rev-vdW-DF2 gives ReCl6 (space group P-31m) (+2% biaxial strain in the (0001) plane, other dimensions held) a mean density of states in a window of roughly ±0.2 eV centred on EF of 0.654 states/eV per atom, a spin polarization near the Fermi level of 65.87 %, a largest local spin magnetic moment μ_spin of 0.770 μ_B, a strain-induced change in total energy of 1.290 meV per atom and an average of the two in-plane principal stresses (tension taken as positive) of 0.717 GPa.
r2SCAN+rVV10 predicts that Sc₆SnBi₂Te₃ (space group C2/m) has a Te 5p electron count per atom (filled states) of 4.7 and a mean energy of the filled tellurium 5p states measured from the Fermi level of -4.35 eV.
r2SCAN + SOC gives Y₂Co₃Al (space group R3̄m) an orbital magnetic moment of cobalt with spins along c of 0.079 μ_B and an orbital moment μL of Co for spins parallel to the a axis of 0.078 μ_B.
r2SCAN meta-GGA predicts that Cu₁₀Mn₂Sb₄S₁₃ (space group I4̄2m) has a Vzz(Mn) of 8.85 ×10²¹ V/m², a η of the EFG at Mn of 0.11, a Mn quadrupolar coupling constant CQ (absolute value) of 70.6 MHz, a maximum manganese nuclear quadrupole resonance (NQR) frequency of 21.1 MHz, a Vzz(Sb) of -25.4 ×10²¹ V/m² and a η of the EFG at Sb of 0.27.
r2SCAN meta-GGA predicts that PdPtCu₂ (space group R3m) has a volume of 13.5 Å³/atom.
r2SCAN meta-GGA gives a defect pair of lithium incorporated on the beryllium sublattice and boron incorporated on the beryllium sublattice (Li_Be–B_Be) in wurtzite BeO (space group P6₃mc) (remark: some electrons of B_Be–Li_Be(-4) may be the host's own; B_Be–Li_Be(-4) may not be converged) a metastable (3−/4−) charge transition level above the VBM of 7.88 eV.
HSE06 + SOC gives AgCuGa₂Te₂Se₂ (space group C2) an undoped Seebeck coefficient along the best-conducting direction at 600 K of -482 uV/K, an undoped Seebeck coefficient along the best-conducting direction at 900 K of -336 uV/K, a zero-doping Seebeck coefficient at 600 K in the second most conductive principal direction of -630 uV/K, a zero-doping Seebeck coefficient at 900 K in the second most conductive principal direction of -422 uV/K, an intrinsic Seebeck coefficient along the least conductive principal axis at 600 K of -679 uV/K and an intrinsic Seebeck coefficient along the least conductive principal axis at 900 K of -448 uV/K.
HSE06 hybrid DFT predicts that BeHgZn₂Se₄ (space group R3m) has a calculated E_gap of 1.34 eV.
r2SCAN with HSE06 band edges gives Zr vacancy in BaZrO3 (space group I4/mcm) a (+/0) charge transition level above the VBM of 1.32 eV, a (+/0) charge transition level below the CBM of 3.38 eV, a (0/4−) charge transition level above the VBM of 1.41 eV and a (0/4−) charge transition level below the CBM of 3.29 eV.
r2SCAN meta-GGA predicts that LaNiGe₃ (space group I4mm) has a modulus of elasticity in shear of 52.1 GPa, a Young's modulus E of 133 GPa, a transverse contraction ratio of 0.28, a crystal density of 7.34 g/cm3, a bulk modulus B of 98.8 GPa and a universal anisotropy index A^U of 0.04.
r2SCAN meta-GGA gives inverse perovskite La₃InO (spin-orbit: if heavy) a r2SCAN electron-phonon resistivity at 300 K in the lowest-resistivity direction, including any SOC correction of 25.65 μΩ-cm, a resistivity anisotropy ρ_max/ρ_min (r2SCAN, with any spin-orbit correction) of 1.00, an electrical resistivity due to phonon scattering at 77 K in the Ziman approximation, using r2SCAN with any correction for spin-orbit interaction of 4.64 μΩ-cm, a d ln ρe-ph/dT at T = 300 K (r2SCAN, SOC-corrected where applicable) of 0.359 % per K, a r2SCAN Drude scattering time τ of electrons at 300 K, including any SOC correction of 13.5 fs and a r2SCAN plasma energy including any spin-orbit correction of 3.76 eV.
r2SCANh gives Sr₂HfS₄ (space group Pbam) a net spin moment of 0.00 μ_B/atom.